Crystal & Symmetry & Case & Method & Remark & Result \\
\hline
Ti$_{2}$WMoCo$_{8}$ intermetallic & P3m1, trigonal & +5.4% shear strain between [0001] and [1-100] & PBEsol+DMFT & - & maximum PM-phase persistent d-shell moment 0.407 Bohr magnetons; max. instantaneous d moment 1.792 Bohr magnetons; QP mass enhancement 1.511 \\
Cu$_{2}$SF & Imma, orthorhombic & - & DFT (r2SCAN) & - & unscreened Drude plasma energy 3.42 eV; minimum unscreened ħω_p over polarizations 1.60 eV; energy of the lowest plasmon mode 2.78 eV; width Δ(ħω) of the transparency band above the plasmon 1.43 eV; quasi-static Q$_{LSPR}$ (−ε$_{1}$/ε$_{2}$) at 633 nm 0.65; solar-weighted absorptance of an optically thick sample 53 % \\
Y$_{2}$Ag$_{2}$Te$_{3}$Se & Cm, monoclinic & - & r2SCAN+rVV10 & - & gravimetric heat capacity at constant volume (298 K) 0.227 J/g·K \\
KSrRh4As4 & Cmmm & - & DFT (r2SCAN) & - & net magnetic moment μ 0.00 μB per atom \\
BiCrGeO6 & P42nm & at 600 K & r2SCAN+U & - & lattice thermal conductivity (k$_{L}$) 7.1 W m-1 K-1; lattice thermal conductivity without isotope scattering 7.1 W m-1 K-1; phonon thermal conductivity κ$_{ph}$ in grains of size 100 nm 4.9 W m-1 K-1; phononic thermal diffusivity 2.0 mm²/s; constant-volume heat capacity 3.47 MJ/(m³ K); anharmonic phonon linewidth as a percentage of phonon frequency (weighted by heat capacity) 2.5 \\
Zr2TiIr2In3 & Amm2 & - & DFT (r2SCAN) & metallic, and in good metals electrons carry most of the heat & K/μ 2.20; longitudinal acoustic velocity 4.65 km s⁻¹; transverse wave speed c$_{T}$ 2.47 km s⁻¹; v$_{m}$ 2.76 km s⁻¹; T$_{Debye}$ 306 K; amorphous limit of the lattice thermal conductivity 0.74 W m-1 K-1 \\
Ba2SrU3N8 & R3m & - & DFT (r2SCAN) & - & bulk modulus K 82 GPa \\
BaAl2Te4 & P4/nbm & interstitial Te & r2SCAN+rVV10 with HSE06 band edges & - & number of unpaired electrons in the +2 charge state 0.00; number of unpaired electrons in the +1 charge state 1; number of unpaired electrons in the 0 charge state 2; number of unpaired electrons in the -1 charge state 1 \\
CaAlSiH & P3m1, trigonal & (11$\bar{2}$0) slab, 6.2 Å film & r2SCAN+rVV10 & - & E$_{vac}$ − E$_{CBM}$ 3.87 eV \\
Sc$_{2}$GaAlC (scandium gallium aluminum carbide) & P4/mmm, tetragonal & - & DFT (r2SCAN) & - & DOS(E$_{F}$) 0.12 per eV per atom \\
NaBiMgBr6 & P-31c & - & r2SCAN+rVV10 & - & volume 30.4 A^3/atom \\
Rb$_{3}$ScS$_{3}$ (rubidium scandium sulfide) & C2/m, monoclinic & - & hybrid DFT (HSE06) & - & calculated direct gap E$_{g}$^dir 3.66 eV; calculated E$_{gap}$ with SO coupling 3.61 eV \\
YMnCoSi$_{2}$ (yttrium manganese cobalt silicide) & P4/nmm, tetragonal & (103) slab & DFT (r2SCAN) & - & vacuum work function 3.96 eV \\
monoclinic ZrO$_{2}$ & - & complex formed by a Si atom occupying a Zr lattice site and a La atom occupying a Zr lattice site (Si$_{\mathrm{Zr}}$–La$_{\mathrm{Zr}}$) & hybrid DFT (HSE06) & - & E$_{b}$ for E$_{F}$ at midgap (positive means attraction) 0.68 eV; E$_{b}$ for neutral pair from neutral constituents (positive means attraction) 1.09 eV \\
Ta$_{4}$NbRh intermetallic & Cmmm, orthorhombic & - & DFT (r2SCAN) & - & Ta 5d orbital occupancy per atom 3.9; mean energy of the filled tantalum 5d states measured from the Fermi level -2.21 eV; Nb 4d orbital occupancy per atom 4.5; mean energy of the filled niobium 4d states measured from the Fermi level -1.82 eV; Rh 4d orbital occupancy per atom 8.1; mean energy of the filled rhodium 4d states measured from the Fermi level -3.55 eV \\
Mn2GaAl & P4/mmm & - & DFT (r2SCAN) & - & rigidity modulus 74.8 GPa; Young's modulus 180 GPa; Poisson's ratio (μ) 0.20; density 6.14 g/cm³; bulk modulus 100 GPa; universal anisotropy index A^U 0.79 \\
Na$_{6}$FeF$_{8}$ (sodium iron fluoride) & Immm, orthorhombic & - & hybrid DFT (HSE06) & - & calculated VBM–CBM gap 3.61 eV \\
TiNi2Cu2 & Immm & - & DFT (r2SCAN) & - & DOS(E$_{F}$) 0.58 per eV per atom \\
La$_{5}$Ir$_{2}$Sb (lanthanum iridium antimonide) & I4/mcm, tetragonal & - & DFT (r2SCAN) & - & density 8.55 g/cm³ \\
V$_{2}$H (vanadium hydride) & P4$_{2}$/mnm, tetragonal & - & Meep, on r2SCAN & - & WGP ER (λ = 365 nm) 39.3 dB; wire grid polarizer transmission (365 nm) 67 % \\
Ca3SnSe4 & P4/mmm & - & r2SCAN+rVV10 & - & pressure coefficient of the band gap dE_g/dP -54.5 meV/GPa; calculated volumetric deformation potential of the energy gap 2.96 eV; calculated dE_g^dir/d ln V 2.97 eV; bulk modulus 54.3 GPa \\
Eu2ZnCoO2S2 & P3m1 & - & hybrid DFT (HSE06) & - & calculated VBM–CBM gap 0.75 eV \\
Y$_{2}$Ni$_{3}$B$_{6}$ (yttrium nickel boride) & Cmmm, orthorhombic & - & DFT (r2SCAN) & - & bulk modulus K 196 GPa \\
Dion–Jacobson layered perovskite CsBa$_{2}$Ta$_{3}$O$_{10}$ & - & - & hybrid DFT (HSE06) & - & calculated VBM–CBM gap 3.41 eV \\